First-principles data

* tin(II) iodide (C2/m, no. 12), (201) surface plane, outermost layer I, subsurface I and Sn, from the bulk band edges: r2SCAN+rVV10 CBM depth below vacuum 3.90 eV
* Y3MnAlS7 (P63, no. 173), (12-30) surface plane, outermost layer 2 S, subsurface S, from the bulk band edges: HSE06 CBM depth below vacuum 3.82 eV
* ZnGa2O4 (Imma), (110) surface, ending in half a plane of Ga over ZnGaO4, from the bulk band edges: HSE06 CBM depth below vacuum 3.90 eV
* RbNaTiO3 (C2/c, no. 15), (010) surface plane, outermost layer Rb, subsurface O, from the bulk band edges: HSE06 CBM depth below vacuum -1.02 eV
* magnesium aluminate spinel, (100) surface plane, outermost layer half a layer of Mg, subsurface 2 O, from the bulk band edges: HSE06 CBM depth below vacuum 0.34 eV
* strontium hexafluorotitanate (Fm-3m, no. 225), (110) surface plane, 9.1 Å slab: HISS CBM depth below vacuum 4.08 eV
* CuGaSeS (I212121, no. 24), (101) surface plane, outermost layer Cu, subsurface S, from the bulk band edges: r2SCAN CBM depth below vacuum 4.24 eV
* Sr6GaN5 (P63/mcm), (10-11) surface, ending in Sr over N, Sr and SrN, from the bulk band edges: r2SCAN CBM depth below vacuum 1.91 eV
* Fe11O12 (P-1), (010) surface, ending in Fe4O3 over O, from the bulk band edges: r2SCAN+U CBM depth below vacuum 2.32 eV
* double perovskite Ba2YBiO6 (Fm-3m, no. 225), (100) surface plane, outermost layer YBiO4, subsurface Ba2O2, from the bulk band edges: r2SCAN CBM depth below vacuum 2.49 eV
* SrBi2Ta2O9 (Aea2), (010) surface, ending in half a plane of O over Ta, from the bulk band edges: r2SCAN CBM depth below vacuum 5.89 eV; vs observed: SrBi2Ta2O9 (Cmc21): surface electron affinity 3.4 eV (film, XPS)
* In2SeS, freestanding sheet: PBEsol CBM depth below vacuum 4.43 eV
* ScMoO2 (R-3m, no. 166), (11-20) surface plane, 6.0 Å slab: r2SCAN CBM depth below vacuum 1.75 eV
* cadmium sulfate (Cmcm, no. 63), (112) surface plane, outermost layer O, subsurface O and O, from the bulk band edges: HSE06 CBM depth below vacuum 4.02 eV
* CdGeBr4 (C2/m), sheet, 1 layer: HSE12s CBM depth below vacuum 3.45 eV
* Ni2W(CN)8 (I4/mcm, no. 140), (112) surface plane, outermost layer 2 C, subsurface 2 N, from the bulk band edges: HSE06 CBM depth below vacuum 3.30 eV
* SrAl2Te2Se2 (Cccm, no. 66), (010) surface plane, outermost layer half a layer of Sr, subsurface Te, from the bulk band edges: r2SCAN+rVV10 CBM depth below vacuum 1.95 eV
* CaTiN2 (Pmmn), (001) surface, ending in Ca over N, from the bulk band edges: r2SCAN CBM depth below vacuum 2.04 eV
* AgGaSeS (I212121, no. 24), (110) surface plane, outermost layer S, subsurface AgGa, from the bulk band edges: HSE06 CBM depth below vacuum 4.48 eV
* strontium sulfite (P21/m, no. 11), (010) surface plane, 5.3 Å slab: HSE06@PBE CBM depth below vacuum 1.29 eV
* wurtzite zinc sulfide (P63mc, no. 186), (10-10) surface plane, outermost layer ZnS, subsurface ZnS, from the bulk band edges: r2SCAN CBM depth below vacuum 3.56 eV; vs observed: ZnS (phase not stated): surface electron affinity 3.9 eV (300 K)
* K2CdGeSe4 (I-42m, no. 121), (001) surface plane, 13.6 Å slab: HSE06 CBM depth below vacuum 5.19 eV
* lanthanum fluorosulfide (P-6m2, no. 187), (11-20) surface plane, 16.4 Å slab: r2SCAN CBM depth below vacuum 3.07 eV
* BaMgNiF6 (P-31c, no. 163), (10-11) surface plane, outermost layer F, subsurface Ba, from the bulk band edges: HSE06 CBM depth below vacuum 0.89 eV
* SrV3O8 (C2/m, no. 12), (101) surface plane, outermost layer 2 O, subsurface 2 O and V, from the bulk band edges: HSE06 CBM depth below vacuum 5.22 eV
* SrV(PO4)2 (C2/m, no. 12), (11-1) surface plane, outermost layer O, subsurface half a layer of Sr and PO, from the bulk band edges: HSE06 CBM depth below vacuum 4.96 eV
* KH (Fm-3m), (110) surface, ending in half a plane of KH over KH, from the bulk band edges: HSE06 CBM depth below vacuum 0.10 eV
* monoclinic palladium diselenide, (100) surface plane, outermost layer Se, subsurface Pd, from the bulk band edges: HSE06 CBM depth below vacuum 5.36 eV; vs observed: PdSe2 (Pbca): surface electron affinity 4.35 eV (nanostructure, 10.5 nm thick nanosheet)
* AgAlSe2 (P3m1), (11-20) surface, 7.4 Å film: HSE06 CBM depth below vacuum 3.33 eV
* PbSnS3 (Pnma, no. 62), (100) surface plane, outermost layer Pb, subsurface S (out of SnS), S, Sn (out of SnS), S, Pb and S, from the bulk band edges: HSE06 CBM depth below vacuum 2.95 eV
* In2TeSe (P-3m1), sheet, 2 layers: r2SCAN+rVV10 CBM depth below vacuum 4.53 eV
* NiMnSe2 (P-3m1, no. 164), (10-11) surface plane, outermost layer half a layer of Ni, subsurface Se, from the bulk band edges: HSE06 CBM depth below vacuum 4.33 eV